With r2SCAN+rVV10, we obtain for amorphous Ta57Hf29Al14 oxide (remark: a learned potential made the glass; this method failed its lab check; its conductivities tend to be low) a thermal conductivity (Allen-Feldman, 300 K) of 0.708 W/mK and a thermal diffusivity D at T = 300 K of 0.306 mm²/s.
With r2SCAN+rVV10, we obtain for amorphous Ge36Sb32Te32 (remark: a learned potential made the glass; this method failed its lab check; its conductivities tend to be low) a thermal conductivity (Allen-Feldman, 300 K) of 0.160 W/mK and a thermal diffusivity D at T = 300 K of 0.124 mm²/s.
Calculations on a-Ga0.83Zr0.17O1.58 with r2SCAN+rVV10 (remark: a learned potential made the glass; this method failed its lab check; its conductivities tend to be low) yield a thermal conductivity (Allen-Feldman, 300 K) of 0.940 W/mK and a thermal diffusivity D at T = 300 K of 0.368 mm²/s.
Calculations on amorphous Si84Ti16 oxide with r2SCAN+rVV10 (remark: a learned potential made the glass; this method failed its lab check; its conductivities tend to be low) yield a thermal conductivity (Allen-Feldman, 300 K) of 0.924 W/mK and a thermal diffusivity D at T = 300 K of 0.541 mm²/s.